Task: estimate the DFT-HSE06 result for a (110)-oriented surface of calcium magnesium boride (CaMgB14) (space group Imma, No. 74) (terminated by half a layer of Mg, with 2 B beneath, from the bulk band edges).
Answer: surface ionization potential 5.3 eV

Q: What does DFT-r2SCAN give for the (100) surface of BaUTiO6 (space group P21/c) (ending in Ba over O, from the bulk band edges)?
A: The surface ionization potential is 5.6 eV.

Q: What does DFT-HSE06 give for a (001)-oriented surface of tungsten oxide (WO3) (space group P21/c, No. 14) (O-terminated, with WO2 beneath, from the bulk band edges)?
A: The surface ionization potential is 9.1 eV.

Q: What does r²SCAN+U give for a (010)-oriented surface of FeAlO(PO4) (space group P21/c, No. 14) (O-terminated, with AlO2 beneath, from the bulk band edges)?
A: The surface ionization potential is 6.9 eV.

Q: What does DFT-r2SCAN give for a (001)-oriented surface of BaGe2O5 (space group Cmce, No. 64)?
A: The surface ionization potential is 5.0 eV.

Q: What does DFT-HSE06 give for the (101) surface of MnAlSi (space group I4mm) (ending in half a plane of Si over Al, from the bulk band edges)?
A: The surface ionization potential is 4.8 eV.

Q: What does r²SCAN+U give for a (001)-oriented surface of calcium vanadium oxide (CaV3O8) (space group C2/m, No. 12) (terminated by half a layer of Ca, with O beneath, from the bulk band edges)?
A: The surface ionization potential is 5.2 eV.

Q: What does rVV10 give for a (010)-oriented surface of ordered MgS0.2Se0.8 (space group Immm, No. 71) (8.1 Å film)?
A: The surface ionization potential is 5.3 eV.

Task: estimate the DFT-r2SCAN result for a (10-1)-oriented surface of gadolinium phosphide (GdP5) (space group P21/m, No. 11) (P-terminated, with GdP2 beneath, from the bulk band edges).
Answer: surface ionization potential 4.9 eV

Q: What does HISS give for the (100) surface of InGa4As2Sb3 (space group I-4m2) (6.4 Å film)?
A: The surface ionization potential is 5.0 eV.

Q: What does r²SCAN+rVV10 give for a (110)-oriented surface of AgGaTeS (space group I212121, No. 24) (S-terminated, with AgGa beneath, from the bulk band edges)?
A: The surface ionization potential is 5.7 eV.

Q: What does DFT-r2SCAN give for a (110)-oriented surface of ZrGeO4 (space group I41/amd, No. 141) (terminated by 2 O, with ZrGe beneath, from the bulk band edges)?
A: The surface ionization potential is 8.4 eV.